- monoclinic CuAlOS (P2_1/c, #14): r²SCAN net spin moment 0.00 μ_B/atom
- triclinic CsMnS3 (P-1, #2): r2SCAN+rVV10 net spin moment 0.60 μ_B/atom